Computed values

a photovoltaic cell's simulation (drift-diffusion, with HSE06's gap and AMSET on r2SCAN's bands) run on InGa7As8 (F-43m) finished: monochromatic cell efficiency η at 450 nm = 17.4 %, fill factor under 450 nm laser illumination = 77 %, short-circuit current per unit incident power under 450 nm laser illumination = 363 mA/W, PV cell open circuit voltage under laser light (λ = 450 nm) = 0.62 V